DFT results

A (0 0 1)-oriented surface of SnHgCs₂ (space group I4̄c2) was studied in r²SCAN (remark: perhaps lowered by a distortion), where its surface energy equals 0.18 J/m2.
Within r2SCAN+D4, a (101̄0)-oriented surface of GaSiSe (space group P6₃mc) is found to have a surface energy of 0.93 J/m2.
Within SG4, a (0 0 1)-oriented surface of NiTaB (space group Cmcm) (7.6 Å film) is found to have a surface energy of 3.55 J/m2.
Within r2SCAN+rVV10, a (0 1 0)-oriented surface of ZnHPO₄·H₂O (space group P1̄) is found to have a surface energy of 0.48 J/m2.
A (1 1 1)-oriented surface of Mn₂ZnS₄ (space group Fd3̄m) (top layer half a layer of Mn, then Zn) was studied in r²SCAN, where its surface energy equals 0.62 J/m2.
A (0 1 0)-oriented surface of Cu₅Ba₁₀O₁₇ (space group P1̄) (top layer half a layer of Cu, then O, Ba and O) was studied in r²SCAN, where its surface energy equals 0.86 J/m2.
Within r²SCAN, a (1 0 3)-oriented surface of Au₂YbSi₂ (space group I4/mmm) (top layer Au, then Si) is found to have a surface energy of 0.92 J/m2.
Within r²SCAN, a (0001)-oriented surface of ZnTi₅B₈ (space group P6̄m2) is found to have a surface energy of 1.86 J/m2.
A (101̄0)-oriented surface of GaMo₂C MAX phase (7.9 Å film) was studied in r²SCAN, where its surface energy equals 2.66 J/m2.
A (011̄1)-oriented surface of Ga₅Ag₁₂Ca₂ (space group R3̄m) was studied in r²SCAN, where its surface energy equals 0.87 J/m2.
Within r²SCAN, a (0 1 0)-oriented surface of Ti₅Te₈ (space group C2/m) is found to have a surface energy of 0.39 J/m2.
Within r²SCAN, a (1 0 0)-oriented surface of Hf₅N₂ (space group C2/c) is found to have a surface energy of 2.32 J/m2.
Within r²SCAN, the (110) surface of KH (space group Fm-3m) (ending in half a plane of KH over KH) is found to have a surface energy of 0.27 J/m2.
Within HSE06, a (0 1 0)-oriented surface of BiPbFr (space group Imm2) (10.8 Å film) is found to have a surface energy of 0.14 J/m2.
Within r²SCAN, a (101̄1)-oriented surface of InCd₃Mg₃ (space group R3) is found to have a surface energy of 0.63 J/m2.
A (2 1̄ 4)-oriented surface of VNb₁₁B₂₃H (space group P1) was studied in r²SCAN, where its surface energy equals 2.03 J/m2.
Within r²SCAN, a (1 1 0)-oriented surface of half-Heusler TiFeTe (no spin) is found to have a surface energy of 1.63 J/m2.
A (202̄1)-oriented surface of SnAl₂Ga₃La₃O₁₄ (space group P321) was studied in r²SCAN, where its surface energy equals 1.32 J/m2.
Within r²SCAN, a (1 1 0)-oriented surface of FeNa₂F₅ (space group C2/c) is found to have a surface energy of 0.43 J/m2.
Within r²SCAN, a (011̄5)-oriented surface of AlSmCaSiO₆ (space group R3) (another cut) is found to have a surface energy of 1.45 J/m2.
Within r²SCAN, a (1 1 0)-oriented surface of CuLiO (space group I4/mmm) is found to have a surface energy of 0.46 J/m2.
Within r2SCAN+D3(BJ)-ATM, a (0 0 1)-oriented surface of NbTi₂CN₂ (space group I4/mmm) (12.8 Å film) is found to have a surface energy of 1.68 J/m2.
Within r²SCAN, a (112̄0)-oriented surface of InCu₅ (space group P6̄2m) is found to have a surface energy of 1.24 J/m2.
A (112̄1)-oriented surface of GaAuMg (space group P6̄2m) was studied in r²SCAN, where its surface energy equals 0.85 J/m2.